First-principles data

When Pb3Cd2Se5 [R-3m] is calculated with MACE-MPA-0 (machine-learned potential), the volume of the conventional unit cell (hexagonal axes) is 822.0 Å³ and the number of atoms in the cell is 30. We ran PBEsol on tetragonal Cr2 Sc1 Si2 [I4/mmm] (remark: not the ground state) and found that its volume of the conventional unit cell (10 atoms) is 142.5 Å³. We ran r2SCAN on MgLaCuP2 [P3m1] and found that its volume of the conventional unit cell (Z = 1) is 102.9 Å³. When monoclinic Bi1 Br3 [P21/c] is calculated with PBE+D3(BJ), the volume of the conventional unit cell is 570.5 Å³, the number of formula units Z is 4 and the volume per atom is 35.66 Å³. When orthorhombic B19 TiNi is calculated with HSE06, the volume of the conventional unit cell is 53.50 Å³ and the number of atoms in the cell is 4. We ran r2SCAN on trigonal I1 La1 Ni1 O6 [P312] and found that its volume of the conventional unit cell (Z = 1) is 120.9 Å³ and its volume per atom is 13.44 Å³. We ran BLYP on cubic Ca1 La2 Mg1 [Fm-3m] and found that its volume of the conventional unit cell is 570.5 Å³, its number of formula units Z is 4 and its volume per atom is 35.65 Å³. When tetragonal Bi1 Hf1 In1 Se1 [P4/nmm] is calculated with r2SCAN+rVV10, the volume of the conventional unit cell (8 atoms) is 216.5 Å³ and the volume per atom is 27.06 Å³.